Calculations on monoclinic MgBi2SnO6 (Cm) with DFT (PBE) yield a unit cell volume of 289.2 Å³ and a number of atoms in the cell of 20.
With DFT (PBE), we obtain for rock-salt ZrC a volume of the unit cell of 105.2 Å³ and a number of atoms in the cell of 8.
With DFT (PBEsol), we obtain for Cu2Sb-type MnAlGe (P4/nmm) a unit-cell volume (Z = 2) of 86.25 Å³.
With DFT (PBE), we obtain for half-Heusler MgCuSb (F-43m) a unit cell volume of 244.2 Å³, a number of atoms in the cell of 12 and a volume per atom of 20.35 Å³.
With DFT (r2SCAN), we obtain for hexagonal Fe6BSi2 (P-62m) a unit cell volume (Z = 1) of 96.34 Å³ and a volume per atom of 10.70 Å³.
Calculations on tetragonal Hf3NbRu2Zn2 (I4mm) with r²SCAN+SOC yield a volume of the unit cell (Z = 2) of 270.6 Å³.
Calculations on orthorhombic MgZnBeO3 (Pmn2_1) with DFT (r2SCAN) yield a unit cell volume of 109.1 Å³ and a number of formula units Z of 2.
Calculations on K2Na2Gd4Nb2O13 (C2/c) with DFT (r2SCAN) yield a cell volume V (92 atoms) of 1351 Å³.
Calculations on trigonal HfTi2SiC4 (P3m1) with DFT (r2SCAN) yield a unit cell volume of 104.2 Å³ and a number of formula units Z of 1.
With r²SCAN+rVV10, we obtain for rhombohedral LaSbTe3 (R3m) a cell volume V (hexagonal axes, 15 atoms) of 537.2 Å³ and a volume per atom of 35.81 Å³.
With MS-PBEl, we obtain for hexagonal-diamond Ge a cell volume (4 atoms) of 92.69 Å³.
Calculations on KPd3Bi4 (R-3m) with DFT (r2SCAN) yield a cell volume (hexagonal axes, Z = 3) of 648.5 Å³.
With revPBE, we obtain for antiperovskite CdCNi3 (Pm-3m) a cell volume V (5 atoms) of 58.93 Å³.
Calculations on rhombohedral InGa4Sb5 (R3m) with hybrid DFT (HSE06) yield a unit cell volume (hexagonal axes) of 904.0 Å³, a number of formula units Z of 3 and a volume per atom of 30.13 Å³.
With DFT (PBEsol), we obtain for cubic MnPtAgGa (F-43m) a volume of the unit cell (16 atoms) of 238.8 Å³ and a volume per atom of 14.93 Å³.
With PET-MAD (a learned potential that was trained on r²SCAN), at its own relaxed structure and not DFT's, we obtain for B2S3-I a conventional cell volume (Z = 8) of 854.0 Å³.